{"formula": "CaYNi2P2", "sg": "P-3m1, trigonal", "xc": "r2SCAN", "Ca-site Vzz [×10²¹ V/m²]": -1.31, "ηQ(Ca)": 0.00, "size of the Ca NMR quadrupolar coupling CQ [MHz]": 1.29, "highest-frequency Ca NQR line [MHz]": 0.277, "Y-site Vzz [×10²¹ V/m²]": -2.02, "ηQ(Y)": 0.00}